With DFT-r2SCAN, we obtain for orthorhombic Sc₆Au₅ (space group #71) a total magnetic moment per atom of 0.00 μB/atom. Calculations on Pmmn Ag3Sn(001) on Pmn21 AgCu2PS4(110) with r2SCAN+rVV10 yield a shortest distance across the interface of 2.69 Å and a dipole potential step across the interface of -0.24 eV. Calculations on a (001) slab of monoclinic BaVO₂(AsO₄) (space group #14) (outermost layer O, subsurface BaV) with DFT-r2SCAN yield a filled surface-state level above Ev of 0.21 eV and a mean of the two principal surface stresses (tension positive) of 0.6 N/m. Calculations on N on O's site next to Zr on Al's site in alpha-Al2O3 (space group R-3c) with DFT-r2SCAN yield a lowest obtained energy ΔE_min at 3.22 Å defect spacing and charge 0, measured from the closest-pair configuration of 0.27 eV, a lowest obtained energy ΔE_min at 3.43 Å defect spacing and charge 0, measured from the closest-pair configuration of 0.29 eV, a lowest obtained energy ΔE_min at 3.56 Å defect spacing and charge 0, measured from the closest-pair configuration of 0.57 eV, a lowest obtained energy ΔE_min at 3.86 Å defect spacing and charge 0, measured from the closest-pair configuration of 0.59 eV, a lowest obtained energy ΔE_min at 4.16 Å defect spacing and charge 0, measured from the closest-pair configuration of 0.63 eV and a lowest obtained energy ΔE_min at 4.33 Å defect spacing and charge 0, measured from the closest-pair configuration of 0.61 eV. Calculations on rhombohedral NaCeBe₂H₈ (space group #148) with DFT-r2SCAN yield a Ce 5d electron count per atom (filled states) of 1.7, a barycentre of the filled part of the Ce 5d band referenced to the valence band edge Ev of -4.24 eV, a Ce 4f electron count per atom (filled states) of 1.2, a barycentre of the filled part of the Ce 4f band referenced to the valence band edge Ev of -0.30 eV, a H 1s electron count per atom (filled states) of 1.1 and a barycentre of the filled part of the H 1s band referenced to the valence band edge Ev of -4.04 eV. With DFT-r2SCAN, we obtain for monoclinic GaVO₄ (space group #13) a formation energy per atom of -2.29 eV per atom. Calculations on monoclinic Sr₂Cu₂TeO₆Br₂ (space group #14) with DFT-r2SCAN yield a highest phonon frequency ω_max of 702 1/cm, a centroid of the phonon DOS of 289 1/cm, a Debye temperature from the mean lattice vibrational frequency of 555 K, a maximum phonon gap of 28 1/cm, a ZPE of 53.8 meV/atom and a gravimetric heat capacity at constant volume (298 K) of 0.388 J/g·K. Calculations on monoclinic KRhVS₃ (space group #11) with DFT-r2SCAN yield a mh* (∥ b) of 1.4 m₀, a m* of holes at 3° from the normal to (001) of 2.3 m₀ and an effective mass of holes at 3° to the a-axis of 11 m₀. Calculations on triclinic C₁₀H₁₆Cl₄N₆Pd (space group #2) with r2SCAN with spin–orbit coupling yield an energy separation of the spin-split valence bands of 0.00 meV, a valence-band spin-splitting strength αv of 0.00 eV Å, a spin-splitting energy ΔE (CB) of 0.00 meV and a k-linear conduction-band spin-splitting coefficient of 0.00 eV Å. Calculations on tetragonal LiNi₂P₂ (space group #139) (under biaxial strain of +4.5% in the (001) plane) with DFT-PBEsol (remark: without LO-TO splitting) yield an ω_max(Γ) of 452 1/cm. Calculations on orthorhombic BiGaO₃ (space group #26) with r2SCAN shifted to the HSE06 gap yield a static refractive index n(0) of 2.23, an optical dielectric constant of 4.96, an index of refraction at 589 nm of 2.30, a Δn (long-wavelength limit) of 0.128, a birefringence at 589 nm of 0.144 and an Abbe coefficient of 24. With DFT-HSE06, we obtain for antisite S on the Al sublattice (S_Al) in monoclinic Ag₂Al₂TeS₃ (space group #5) a trap level Et − Ev (0/-1) of 0.90 eV, a trap depth Ec − Et (0/-1) of 1.70 eV, a trap level Et − Ev (-1/-3) of 2.10 eV and a trap depth Ec − Et (-1/-3) of 0.49 eV. With r2SCAN+rVV10, we obtain for rhombohedral MnCr₄Te₈ (space group #166) a bare plasma frequency ωpl of 2.37 eV, an rms electron group velocity at EF of 4.26 ×10⁵ m/s, a ρλ of 41.3 ×10⁻¹⁶ Ω m², a minimum plasma frequency of 1.86 eV, a largest principal plasma frequency of 2.59 eV and a resistivity–mean free path product along the best axis of 34.3 ×10⁻¹⁶ Ω m². With G0W0@r2SCAN, with spin-orbit coupling where it matters, averaged at 300 K, over all directions, we obtain for cubic PdSiS (space group #198) a mean G₀W₀ electron effective mass of 1.53 m₀. Calculations on triclinic PtAg₂Au₂ (space group #2) with DFT-HSE06 yield a calculated energy band gap of 0.00 eV. With DFT-r2SCAN, we obtain for orthorhombic KMg(NH)(NH₂) (space group #62) a bulk-to-shear modulus ratio of 1.49, a P-wave velocity VP of 4.49 km s⁻¹, a transverse acoustic velocity of 2.67 km s⁻¹, a mean acoustic wave velocity of 2.95 km s⁻¹, a Debye temperature of 384 K and a minimum phonon thermal conductivity of 1.0 W m⁻¹ K⁻¹. Calculations on delafossite YCuO₂ (space group #166) with DFT-HSE06 yield a cell parameter a of 3.522 Å, a c-axis lattice parameter of 17.12 Å, a D_calc of 4.997 g cm⁻³ and an average nearest-neighbour interatomic distance of 1.938 Å. Experimentally, YCuO2 (R-3m) has a = 3.533, c = 17.136 Å (delafossite). Calculations on cubic LiZnSb (space group #216) with r2SCANh yield a calculated energy band gap of 1.61 eV. With r2SCAN with HSE06 band edges, we obtain for a N atom occupying a S lattice site (N_S) in tetragonal AgGaSiS₄ (space group #82) (remark: further charges may be stable) a trap level Et − Ev (0/-1) of 0.95 eV and a trap depth Ec − Et (0/-1) of 2.61 eV. With DFT-r2SCAN, we obtain for MnP-type PdSi (space group Pnma) (-1% biaxial strain in the (001) plane) a lowest optical-branch frequency at the BZ center (negative for an imaginary mode) of 92.54 1/cm. With DFT-r2SCAN, we obtain for Mg4ZnGa5 (space group P4/mmm) a Zn 3d electron count per atom (filled states) of 10, a centre of gravity of the occupied Zn 3d states with respect to the Fermi energy of -7.90 eV, a Ga 4s electron count per atom (filled states) of 1.6, a centre of gravity of the occupied Ga 4s states with respect to the Fermi energy of -5.94 eV, a Ga 4p electron count per atom (filled states) of 2.7 and a centre of gravity of the occupied Ga 4p states with respect to the Fermi energy of -3.30 eV. With PBEsol+DMFT, we obtain for tetragonal MnFe₄Pd₂Ni (space group #123) a largest screened d-shell local moment in the paramagnetic phase of 2.582 μ_B and a largest instantaneous d-electron local moment of 3.107 μ_B. With rev-vdW-DF2, we obtain for B1 InSe (uniaxial strain ε = +2% along [001]) a DOS within ~0.2 eV of EF of 0.480 states/eV per atom, a mean carrier speed at the Fermi energy of 8.512 10⁵ m/s, an E_strained − E_unstrained of 1.368 meV/atom and a tension-positive uniaxial stress of 0.542 GPa. Calculations on trigonal SrFe₂Se₆ (space group #162) with DFT-r2SCAN yield a calculated energy band gap of 0.00 eV.